DFT results

formula  space group  system  functional  remark  result
Al2MoO6  P42/mnm  Sm on Mo's site  r2SCAN with HSE06 band edges  further charges may be stable  no-phonon line energy for electron trapping by the defect in charge state -2 1.11 eV; lattice relaxation energy for electron capture by the -2 charge state 0.64 eV; mean phonon energy ħω for electron capture at q = -2 67 meV; S (Huang–Rhys, lower bound) for e⁻ capture at q = -2 9.7; classical CC-diagram barrier to nonradiative electron trapping by a defect of charge -2 0.09 eV
NaNbO3  Pm-3m  -  r2SCAN shifted to the HSE06 gap  -  direct absorption onset at α = 10 μm⁻¹ 3.93 eV; linear absorption coefficient (direct transitions, 589 nm) 0.00 per μm; photovoltaic efficiency limit of a 0.5 μm film from direct optical transitions 0.1 %
Cr19S30  P-1  -  DFT-HSE06  -  theoretical electronic band gap 0.00 eV
Ir4Nb3Ti  P4/mmm  -  PBEsol + SOC  -  maximum phonon energy 47 meV
silicon(IV) sulfide  P2_1/c  -  DFT-HSE06  -  theoretical direct gap Eg^dir 4.28 eV; theoretical band gap including spin-orbit coupling 4.28 eV
CuSi2Y3  Pnma  -  DFT-r2SCAN  -  volume per atom 22.3 Å^3/atom
C9H16N2O7S  P2_1  -  r2SCAN+rVV10  -  CBM effective mass 9.40 m0
BaF2HLaO  P4/nmm  -  r2SCAN+rVV10  -  density 5.20 g cm⁻³; cohesive energy Ec 5.53 eV atom⁻¹
fcc iridium  -  (1 1 1) surface plane  the study of adsorption in the RPA (on RPBE's orbitals and structures)  -  RPA site-preference energy of CO (top minus best other site) -0.55 eV
Hf3AgN  Cmcm  -  DFT-r2SCAN  -  L* 78; redness (a*) -5; b* 6; metric chroma C*ab 8
Pd9ScY2  P4/mmm  -  DFT-r2SCAN  -  first-neighbor distance r(Pd–Pd) 2.80 Å; minimum scandium–palladium bond distance d_min 2.80 Å; minimum yttrium–palladium bond distance d_min 2.87 Å
Ce2PrS6Tl3  C2/m  -  r2SCAN+rVV10 shifted to the HSE06 gap  4f levels left out  theoretical onset–gap separation (E_onset − E_gap) 0.39 eV; direct absorption onset at α = 10 μm⁻¹ 4.96 eV; linear absorption coefficient (direct transitions, 589 nm) 0.00 per μm; photovoltaic efficiency limit of a 0.5 μm film from direct optical transitions 5.2 %
Ni2PdGe2  Immm  -  DFT-r2SCAN  -  3d-projected electron count per Ni site in the occupied bands 8.9; centroid of the occupied Ni 3d PDOS (EF = 0) -2.20 eV; 4d-projected electron count per Pd site in the occupied bands 9.3; centroid of the occupied Pd 4d PDOS (EF = 0) -3.55 eV; 4s-projected electron count per Ge site in the occupied bands 1.5; centroid of the occupied Ge 4s PDOS (EF = 0) -9.54 eV
C12H9ClN2O4S  Cc  -  r2SCAN+rVV10  -  Cl quadrupolar coupling constant CQ (absolute value) 69.3 MHz; max. NQR freq. (Cl) 34.7 MHz
Cu4HfLi  F-43m  -  BEEF-vdW  -  volume per atom 14.3 Å^3/atom
ordered SnSe0.75S0.25  Pm  (1 0 -1) surface plane, outermost layer Sn, subsurface Sn and Se, from the bulk band edges  DFT-HSE06  -  surface EA 3.70 eV